Computed values

Q: What does r2SCAN give for DyIr₂Si₂ (I4/mmm) (remark: metallic, and in good metals electrons carry most of the heat)?
A: The electron thermal conductivity k_e at room temperature (WF law) is 40 W/mK, the K/G is 1.65, the v_l is 5.30 km/s, the v_t is 3.07 km/s, the v_m is 3.41 km/s, the Debye characteristic temperature is 400 K and the minimum phonon thermal conductivity is 0.99 W/mK.

Task: estimate the r2SCAN result for L12 FeNi₃ (remark: metallic, and in good metals electrons carry most of the heat).
Answer: Wiedemann–Franz estimate of the electron thermal conductivity in PBEsol at room temperature 370 W/mK, K/G 2.00, v_l 6.28 km/s, v_t 3.44 km/s, v_m 3.84 km/s, Debye characteristic temperature 516 K and minimum phonon thermal conductivity 1.5 W/mK
Measurements on FeNi3 (phase not stated) find a Debye temperature of 400 K (calorimetric, approximate value, specific heat).

Q: What does r2SCAN give for CaYS2 (R-3m) (remark: metallic, and in good metals electrons carry most of the heat)?
A: The electron thermal conductivity k_e at room temperature (WF law) is 33 W/mK, the K/G is 1.50, the v_l is 6.38 km/s, the v_t is 3.79 km/s, the v_m is 4.19 km/s, the Debye characteristic temperature is 447 K and the minimum phonon thermal conductivity is 0.99 W/mK.

Task: estimate the r2SCAN result for In3SnO6 (R-3) (at 300 K) (remark: metallic, and in good metals electrons carry most of the heat; the lattice part leaves out scattering by electrons, so may be too high).
Answer: electron thermal conductivity k_e at room temperature (WF law) 44 W/mK, lattice thermal conductivity 4.5 W/mK, lattice thermal conductivity κ_pure of isotopically pure material 4.5 W/mK, κ_lat (grain size 100 nm) 2.9 W/mK, phonon thermal diffusivity D_ph 1.8 mm²/s, isochoric heat capacity per unit volume 2.56 MJ/(m³ K) and heat-capacity-weighted anharmonic linewidth-to-frequency ratio in percent 3.3

Q: What does r2SCAN give for La5Ru2 (C2/c) (remark: metallic, and in good metals electrons carry most of the heat)?
A: The electron thermal conductivity k_e at room temperature (WF law) is 2.6 W/mK, the K/G is 2.82, the v_l is 2.88 km/s, the v_t is 1.41 km/s, the v_m is 1.59 km/s, the Debye characteristic temperature is 152 K and the minimum phonon thermal conductivity is 0.33 W/mK.

Q: What does r2SCAN give for Pd₃Te₄ (C2/m) (remark: metallic, and in good metals electrons carry most of the heat)?
A: The electron thermal conductivity k_e at room temperature (WF law) is 20 W/mK, the K/G is 3.14, the v_l is 3.64 km/s, the v_t is 1.72 km/s, the v_m is 1.94 km/s, the Debye characteristic temperature is 201 K and the minimum phonon thermal conductivity is 0.48 W/mK.

Q: What does r2SCAN give for Ti3C2 (C2/m) (remark: metallic, and in good metals electrons carry most of the heat)?
A: The electron thermal conductivity k_e at room temperature (WF law) is 41 W/mK, the K/G is 1.38, the v_l is 8.84 km/s, the v_t is 5.37 km/s, the v_m is 5.93 km/s, the Debye characteristic temperature is 768 K and the minimum phonon thermal conductivity is 2.1 W/mK.

Task: estimate the r2SCAN result for LuFe₂B₂ (I4/mmm) (remark: metallic, and in good metals electrons carry most of the heat).
Answer: Wiedemann–Franz estimate of the electron thermal conductivity in PBEsol at room temperature 24 W/mK, K/G 1.93, v_l 5.94 km/s, v_t 3.29 km/s, v_m 3.66 km/s, Debye characteristic temperature 490 K and minimum phonon thermal conductivity 1.4 W/mK